Simulation summary

We ran r²SCAN on a (21-1)-oriented surface of tantalum osmium silicide Ta<sub>11</sub>OsSi<sub>24</sub> (space group C2) and found that its surface energy is 2.0 J/m^2. When the (10-1) surface of V2P4S13 (space group P-1) (ending in 7 S over 2 S) is calculated with r2SCAN+rVV10, the surface energy is 0.1 J/m^2.